| Crystal | Space group | Functional | Remark | Result | experiment |
|---|---|---|---|---|---|
| Cs3(AsF6)F | P4/mbm, No. 127 | r2SCAN meta-GGA | - | energy above hull 67 meV/atom; cohesive energy 3.67 eV/atom; density 4.46 g/cm³ | - |
| BiScV2O8 | P-3m1, No. 164 | r2SCAN meta-GGA | - | energy above hull 84 meV/atom; cohesive energy 5.74 eV/atom; density 4.55 g/cm³; formation energy with spin-orbit coupling -2.498 eV/atom | - |
| discandium trisulfide | C2/m, No. 12 | r2SCAN meta-GGA | - | energy above hull 0.0 meV/atom; cohesive energy 5.58 eV/atom; density 2.90 g/cm³ | Sc2S3 (Fddd): cohesive energy 5.71 eV per atom (heats of formation); Sc2S3 (Sc2S3 type, orthorhombic, Fddd): density 2.89 g/cm³ (298 K) |
| CsMnCmSe3 | Cmcm | r2SCAN+rVV10 | - | energy above hull 0.0 meV/atom; cohesive energy 4.37 eV/atom; density 5.99 g/cm³; net moment 0.00 μB per formula unit; formation energy with spin-orbit coupling -1.616 eV/atom | - |
| C18H12N2O6 | P-1, No. 2 | r2SCAN+rVV10 | - | energy above hull 423 meV/atom; cohesive energy 5.20 eV/atom; density 1.58 g/cm³ | - |
| LiNiIrO4 | Imma | r2SCAN+U | - | energy above hull 24 meV/atom; density 7.06 g/cm³; formation energy with spin-orbit coupling -1.331 eV/atom | - |
| K2Mn(CO3)2 | R-3m, No. 166 | r2SCAN+U | - | energy above hull 0.0 meV/atom; density 3.04 g/cm³ | - |
| C6H5N5 | Cc | r2SCAN+rVV10 | - | energy above hull 271 meV/atom; cohesive energy 5.03 eV/atom; density 1.63 g/cm³ | - |
| Ba2LaAlS5 | Cmc21 | r2SCAN+rVV10 | - | energy above hull 45 meV/atom; cohesive energy 5.27 eV/atom; density 4.07 g/cm³ | - |
| Bi2Po2Se | R-3m, No. 166 | r2SCAN+rVV10 | - | energy above hull 0.0 meV/atom; cohesive energy 2.81 eV/atom; density 8.90 g/cm³; formation energy with spin-orbit coupling -0.186 eV/atom | - |
| Na3In3HfS8 | R-3m, No. 166 | r2SCAN meta-GGA | - | energy above hull 19 meV/atom; cohesive energy 3.92 eV/atom; density 4.22 g/cm³; formation energy with spin-orbit coupling -1.226 eV/atom | - |
| C14H10N4O6 | P21/c | r2SCAN+rVV10 | - | energy above hull 412 meV/atom; cohesive energy 5.09 eV/atom; density 1.68 g/cm³ | - |
| C15H8Cl4N2O | P-1, No. 2 | r2SCAN+rVV10 | - | energy above hull 260 meV/atom; cohesive energy 5.19 eV/atom; density 1.79 g/cm³ | - |
| HgGeF5 | P-1, No. 2 | r2SCAN+rVV10 | - | energy above hull 0.0 meV/atom; cohesive energy 3.62 eV/atom; density 6.02 g/cm³; formation energy with spin-orbit coupling -2.287 eV/atom | - |
| ordered Ba0.05Sr0.2Ca0.75 | P4/mmm, No. 123 | r2SCAN meta-GGA | - | energy above hull 23 meV/atom; cohesive energy 2.00 eV/atom; density 1.93 g/cm³ | - |
| CaCrO(AsO4) | P212121 | r2SCAN+U | - | energy above hull 68 meV/atom; density 4.28 g/cm³ | - |
| SrAg2CuF6 | P21/c, No. 14 | r2SCAN+U | - | energy above hull 70 meV/atom; density 5.45 g/cm³ | - |
| inverse spinel copper(II) gallate | P4122, No. 91 | r2SCAN+U | - | energy above hull 21 meV/atom; density 6.20 g/cm³ | CuGa2O4 (spinel, Fd-3m): density 6.17 g/cm³ (X-ray density) |
| KCd2Zn2P3 | R-3m, No. 166 | r2SCAN meta-GGA | - | energy above hull 0.0 meV/atom; cohesive energy 2.38 eV/atom; density 4.51 g/cm³ | - |
| PuTiF7 | P21, No. 4 | r2SCAN+U | - | energy above hull 0.0 meV/atom; density 5.13 g/cm³ | - |
| K2Sm2USe6 | C2/m, No. 12 | r2SCAN+rVV10 | 4f levels left out | energy above hull 15 meV/atom; density 5.15 g/cm³; net moment without 4f moments 0.00 μB per formula unit; formation energy with spin-orbit coupling -1.877 eV/atom | - |
| arsenopyrite-type FeAsSe | - | r2SCAN meta-GGA | - | energy above hull 82 meV/atom; cohesive energy 3.56 eV/atom; density 7.40 g/cm³ | density 7.24 g/cm³ (arsenopyrite type, 298 K, X-ray density) |
| C18H30N8NiO10 | P-1, No. 2 | r2SCAN+rVV10 | - | energy above hull 154 meV/atom; cohesive energy 4.62 eV/atom; density 1.67 g/cm³ | - |
| Cs2LiYBi2 | Ibam, No. 72 | r2SCAN+rVV10 | - | energy above hull 14 meV/atom; cohesive energy 2.88 eV/atom; density 5.29 g/cm³; formation energy with spin-orbit coupling -0.764 eV/atom | - |
| C2H9BKN | P21/c | r2SCAN+rVV10 | - | energy above hull 138 meV/atom; cohesive energy 3.75 eV/atom; density 1.21 g/cm³ | - |
| copper metagermanate | Pbam, No. 55 | r2SCAN meta-GGA | - | energy above hull 33 meV/atom; cohesive energy 4.63 eV/atom; density 5.08 g/cm³ | CuGeO3 (Pmma): density 5.11 g/cm³ |
| KFePd3O8 | Cm, No. 8 | r2SCAN meta-GGA | - | energy above hull 0.0 meV/atom; cohesive energy 4.05 eV/atom; density 5.90 g/cm³ | - |
| CeMoO4Cl | P21/c, No. 14 | r2SCAN+U | - | energy above hull 0.0 meV/atom; density 5.03 g/cm³ | - |
| Sr2PdAl | R3m, No. 160 | r2SCAN+rVV10 | - | energy above hull 33 meV/atom; cohesive energy 3.49 eV/atom; density 3.80 g/cm³ | - |
| C14H16MgN2O12 | P-1, No. 2 | r2SCAN+rVV10 | - | energy above hull 304 meV/atom; cohesive energy 4.83 eV/atom; density 1.71 g/cm³ | - |
| MgCo5MnO12 | P1, No. 1 | r2SCAN+U+rVV10 | - | energy above hull 130 meV/atom; density 5.01 g/cm³ | - |
| MgVO(AsO4) | P212121, No. 19 | r2SCAN meta-GGA | - | energy above hull 167 meV/atom; cohesive energy 5.07 eV/atom; density 3.77 g/cm³ | - |